{"formula": "tetragonal WMo8", "sg": "I4/mmm", "xc": "r2SCAN meta-GGA", "cell volume (18 atoms) [Å³]": 282.1}
{"formula": "orthorhombic Zr3GeP", "sg": "Cmcm", "xc": "DFT (PBEsol)", "unit cell volume (20 atoms) [Å³]": 388.2}
{"formula": "monoclinic Zn4Sn3SiAs8", "sg": "C2", "xc": "DFT (PBEsol)", "unit cell volume [Å³]": 771.0, "number of atoms in the cell": 32}
{"formula": "HgTcBr4", "sg": "P-1", "xc": "r2SCAN+rVV10", "volume of the unit cell [Å³]": 359.0, "number of atoms in the cell": 12, "volume per atom [Å³]": 29.92}